DFT results

Task: estimate the phonons alone in PBEsol, at 300 K result for Bi2Sc3NaTe2 in R-3m.
Answer: mean free path of electrons at 300 K 14.2 nm

Q: What does phonons alone in PBEsol, at 300 K give for LaNaGe4 in P-3m1?
A: The mean free path of electrons at 300 K is 22.8 nm.

Q: What does phonons alone in r²SCAN, at 300 K give for ZnHf2 in I4/mmm?
A: The mean free path of electrons at 300 K is 4.6 nm.

Q: What does phonons alone in PBEsol, at 300 K give for ThBiTe in I4/mmm?
A: The mean free path of electrons at 300 K is 8.4 nm.

Task: estimate the phonons alone in PBEsol, at 300 K result for Sr2Ga2I in R-3m.
Answer: mean free path of electrons at 300 K 6.0 nm

Task: estimate the phonons alone in PBEsol, at 300 K result for BeNi2Si in Fm-3m.
Answer: mean free path of electrons at 300 K 10.8 nm

Q: What does phonons alone in PBEsol, at 300 K give for SnNi2La2 in Immm?
A: The mean free path of electrons at 300 K is 4.9 nm.

Q: What does phonons alone in PBEsol, at 300 K give for Li2AgGa in F-43m?
A: The mean free path of electrons at 300 K is 11.7 nm.

Q: What does phonons alone in PBEsol, at 300 K give for SrNi2Si2 in I4/mmm?
A: The mean free path of electrons at 300 K is 4.8 nm.

Task: estimate the phonons alone in PBEsol, at 300 K result for NaCa2Cu3Sb3 in P-6m2.
Answer: mean free path of electrons at 300 K 13.2 nm

Task: estimate the phonons alone in PBEsol, at 300 K result for antifluorite Ir2P.
Answer: mean free path of electrons at 300 K 22.8 nm

Task: estimate the phonons alone in PBEsol, at 300 K result for GaNb2Sb3 in P-4m2.
Answer: mean free path of electrons at 300 K 11.4 nm

Task: estimate the phonons alone in PBEsol, at 300 K result for delta′-NbN in P63/mmc.
Answer: mean free path of electrons at 300 K 15.5 nm

Q: What does phonons alone in PBEsol, at 300 K give for ordered Hf0.5Zr0.5N in P6_3/mmc?
A: The mean free path of electrons at 300 K is 23.3 nm.

Q: What does phonons alone in PBEsol, at 300 K give for Rh2Tc in P-6m2?
A: The mean free path of electrons at 300 K is 6.5 nm.

Q: What does phonons alone in PBEsol, at 300 K give for ordered NbAs0.5P0.5 in P-6m2?
A: The mean free path of electrons at 300 K is 20.8 nm.

Task: estimate the phonons alone in PBEsol, at 300 K result for ThAl2 in P6/mmm.
Answer: mean free path of electrons at 300 K 27.2 nm

Task: estimate the phonons alone in PBEsol, at 300 K result for Tl2CdPtPd2 in Cmmm.
Answer: mean free path of electrons at 300 K 14.2 nm

Q: What does phonons alone in PBEsol, at 300 K give for ordered Hf0.5Ti0.5Os in P4/mmm?
A: The mean free path of electrons at 300 K is 59.6 nm.

Q: What does phonons alone in PBEsol, at 300 K give for Y2PBr2 in P-3m1?
A: The mean free path of electrons at 300 K is 10.9 nm.

Q: What does phonons alone in PBEsol, at 300 K give for SrPtP in P63/mmc?
A: The mean free path of electrons at 300 K is 4.4 nm.

Q: What does phonons alone in PBEsol, at 300 K give for KSc3Bi2Te2 in R-3m?
A: The mean free path of electrons at 300 K is 13.5 nm.

Q: What does phonons alone in PBEsol, at 300 K give for Mg2LaSi2 in P4/mmm?
A: The mean free path of electrons at 300 K is 12.7 nm.

Task: estimate the phonons alone in PBEsol, at 300 K result for Zr7Zn in P-6m2.
Answer: mean free path of electrons at 300 K 1.8 nm